DFT results

r2SCAN with HSE06 band edges predicts that interstitial H (H(i)) in β-strontium hafnium sulfide (at the defect's most favorable μ limit) has a ΔHf (EF = E_VBM + Eg/2) of 0.88 eV.

r2SCAN with HSE06 band edges predicts that interstitial H (H(i)) in BiAl2S4 (P4/nnc, No. 126) (at the defect's most favorable μ limit) has a ΔHf (EF = E_VBM + Eg/2) of 1.58 eV.

r2SCAN with HSE06 band edges predicts that a Bi monovacancy (VBi) in Bi2TeO6 (P2_1/c, No. 14) (chemical potentials set by the host's decomposition products) has a ΔHf (EF = E_VBM + Eg/2) of 0.98 eV.

r2SCAN with HSE06 band edges gives a N substitutional on O (NO) in CaIrO3-type magnesium metagermanate (8f position, fractional coordinates 0, 0.37, 0.56, synthesis conditions most favouring the defect) a ΔHf (EF = E_VBM + Eg/2) of 2.74 eV.

r2SCAN with HSE06 band edges predicts that interstitial H (H(i)) in ordered In0.5Al0.5N (Pmc2_1, No. 26) (at the defect's most favorable μ limit) has a ΔHf (EF = E_VBM + Eg/2) of 0.88 eV.

r2SCAN with HSE06 band edges predicts that a Bi monovacancy (VBi) in α-dibismuth trimolybdenum dodecaoxide (4e site, x = 0.09, y = 0.13, z = 0.42, in the growth limit that most favours the defect) (remark: further charges may be stable) has a ΔHf (EF = E_VBM + Eg/2) of 2.53 eV.

r2SCAN with HSE06 band edges gives a Cd substitutional on Ag (CdAg) in monoclinic silver carbonate (chemical potentials set by the host's decomposition products) a ΔHf (EF = E_VBM + Eg/2) of 1.41 eV.

r2SCAN with HSE06 band edges gives interstitial Al in InAlP2 (P-4m2) (in the growth that favours it most) (remark: further charges may be stable) a ΔHf (EF = E_VBM + Eg/2) of 3.36 eV.

r2SCAN with HSE06 band edges gives a Mg substitutional on Ga (MgGa) in NaLaGa4S8 (Fddd, No. 70) (32h site at (0.09, 0.3, 0.25), under the most favorable growth conditions for the defect) a ΔHf (EF = E_VBM + Eg/2) of 0.56 eV.

r2SCAN+rVV10 with HSE06 band edges predicts that a Br substitutional on Se (BrSe) in Al2Se3 (aluminum selenide) (Cc, No. 9) (under growth conditions most conducive to the defect, on the 4a site at (0.14, 0.42, 0.36)) has a ΔHf (EF = E_VBM + Eg/2) of 0.39 eV.

r2SCAN+rVV10 with HSE06 band edges predicts that interstitial H (H(i)) in O1-nickel dioxide (chemical potentials set by the host's decomposition products) (remark: further charges may be stable) has a ΔHf (EF = E_VBM + Eg/2) of -0.05 eV.

r2SCAN+rVV10 with HSE06 band edges gives interstitial Te in chalcopyrite CuGaTe2 (I-42d) (in the growth that favours it most) a ΔHf (EF = E_VBM + Eg/2) of 2.77 eV.

r2SCAN+rVV10 with HSE06 band edges gives an Al substitutional on Mg (AlMg) in ordered Mg0.5Cd0.25Zn0.25Se (I-42m, No. 121) (at the defect's most favorable μ limit) a ΔHf (EF = E_VBM + Eg/2) of -0.43 eV.

r2SCAN with HSE06 band edges gives interstitial Sc in Sc4C3 (I-43d) (in the growth that favours it most) (remark: further charges may be stable) a ΔHf (EF = E_VBM + Eg/2) of 6.42 eV.

r2SCAN with HSE06 band edges predicts that P on Cd's site in chalcopyrite CdGeP2 (I-42d) (in the growth that favours it most) has a ΔHf (EF = E_VBM + Eg/2) of 1.95 eV.

r2SCAN+rVV10 with HSE06 band edges gives Te on Ga's site in Ga2GeTe (I-42d) (in the growth that favours it most) a ΔHf (EF = E_VBM + Eg/2) of 2.44 eV.

r2SCAN with HSE06 band edges gives a Ge antisite on the Lu site (GeLu) in Lu6Ge4O17 (P2/c, No. 13) (Wyckoff position 4g (0.33, 0.41, 0.69), chemical potential limit giving the lowest defect formation energy) (remark: further charges may be stable) a ΔHf (EF = E_VBM + Eg/2) of 1.36 eV.

r2SCAN with HSE06 band edges gives an Al substitutional on Si (AlSi) in ordered BeGe0.5Si0.5P2 (I-4, No. 82) (at the defect's most favorable μ limit) a ΔHf (EF = E_VBM + Eg/2) of 0.40 eV.

r2SCAN with HSE06 band edges predicts that interstitial H in CaAl4S7 (Pmn21) (in the growth that favours it most) has a ΔHf (EF = E_VBM + Eg/2) of 1.55 eV.

r2SCAN with HSE06 band edges gives an O monovacancy (VO) in moganite (silica) (8f position, fractional coordinates 0.21, 0.43, 0.69, synthesis conditions most favouring the defect) (remark: further charges may be stable) a ΔHf (EF = E_VBM + Eg/2) of 1.14 eV.

r2SCAN with HSE06 band edges predicts that interstitial O (O(i)) in high-temperature La2WO6 (at the defect's most favorable μ limit) (remark: further charges may be stable) has a ΔHf (EF = E_VBM + Eg/2) of 1.43 eV.

r2SCAN with HSE06 band edges predicts that a S substitutional on O (SO) in α-PbO2-type germanium dioxide (at the defect's most favorable μ limit) (remark: further charges may be stable) has a ΔHf (EF = E_VBM + Eg/2) of 3.63 eV.

r2SCAN+rVV10 with HSE06 band edges predicts that a Se monovacancy (VSe) in ordered MoSe0.5S1.5 (P3m1, No. 156) (at the defect's most favorable μ limit) has a ΔHf (EF = E_VBM + Eg/2) of 1.48 eV.

r2SCAN with HSE06 band edges predicts that S on Cl's site in RbZn(HSeO3)2Cl (P2/c) (in the growth that favours it most) has a ΔHf (EF = E_VBM + Eg/2) of 4.53 eV.

r2SCAN+rVV10 with HSE06 band edges predicts that an Y substitutional on Cd (YCd) in CdIn2GeAs4 (I-42m, No. 121) (at the defect's most favorable μ limit) has a ΔHf (EF = E_VBM + Eg/2) of 1.53 eV.

r2SCAN with HSE06 band edges gives a Si monovacancy (VSi) in ordered Mg0.5Hg0.5SiP2 (I-4, No. 82) (Wyckoff position 2d (0, 0.5, 0.75), growth conditions most favorable for the defect) (remark: further charges may be stable) a ΔHf (EF = E_VBM + Eg/2) of 2.29 eV.

r2SCAN with HSE06 band edges gives interstitial H (H(i)) in CuAlGeS4 (I-4, No. 82) (at the defect's most favorable μ limit) a ΔHf (EF = E_VBM + Eg/2) of 1.59 eV.

r2SCAN with HSE06 band edges gives a Sb substitutional on Sn (SbSn) in spinel tin nitride (Fd-3m, No. 227) (defect on 16d at 0.5, 0.5, 0.5, atomic chemical potentials from the phases the material would decompose to) a ΔHf (EF = E_VBM + Eg/2) of -0.35 eV.

r2SCAN+rVV10 with HSE06 band edges predicts that a Br substitutional on I (BrI) in ReI3 (rhenium triiodide) (P2_1/m, No. 11) (defect on 2e at 0.46, 0.25, 0.56, at the chemical potentials of the phases the host would decompose to) has a ΔHf (EF = E_VBM + Eg/2) of 0.53 eV.

r2SCAN with HSE06 band edges predicts that a Cu monovacancy (VCu) in enargite-type copper thiophosphate (under growth conditions most conducive to the defect, on the 2a site at (0, 0.15, 0)) has a ΔHf (EF = E_VBM + Eg/2) of -0.66 eV.

r2SCAN with HSE06 band edges predicts that N on O's site in Y4GeO8 (Pnma) (site 4c at 0.4 0.25 0.31, in the growth that favours it most) has a ΔHf (EF = E_VBM + Eg/2) of 2.23 eV.

r2SCAN+rVV10 with HSE06 band edges predicts that interstitial H (H(i)) in GeSeS (P2_1/c, No. 14) (at the defect's most favorable μ limit) (remark: further charges may be stable) has a ΔHf (EF = E_VBM + Eg/2) of 1.35 eV.